DFT results

When AlNaS2 (No. 166) is calculated with PBEsol, the volume is 21.2 Å³ per atom.
We ran r2SCAN on Dy2O11Te4 (No. 15) and found that its elastic constant C44 is 42.1 GPa, its elastic constant C55 is 51.7 GPa, its elastic constant C66 is 52.9 GPa, its elastic constant C15 is -18.7 GPa, its elastic constant C25 is -10.3 GPa and its elastic constant C35 is -23.7 GPa.
When magnesium replacing scandium in orthorhombic LaO3Sc (No. 62) is calculated with r2SCAN with HSE06 band edges, the ZPL position for electron capture by a center of charge 0 is 5.28 eV, the relaxation energy for electron capture in charge state 0 is 1.01 eV, the mean energy of the phonons coupled to electron capture by a center of charge 0 is 54 meV, the lower bound to the Huang-Rhys S factor for electron capture at a centre in charge state 0 is 18.8, the classical barrier height E_b for radiationless electron capture at defect charge 0 is 4.52 eV and the free-to-bound emission peak (radiative electron capture, initial q = 0) is 4.27 eV.
We ran r2SCAN on F9K5Th (No. 36) and found that its main Raman peak position is 462 cm-1, its percentage contribution of the strongest mode to the total integrated Raman intensity is 33, its Raman scattering efficiency S of the strongest mode is 9.4 ×10⁻⁹ per cm per sr, its Raman efficiency summed over all modes is 28 ×10⁻⁹ per cm per sr and its average electronic dielectric constant is 2.06.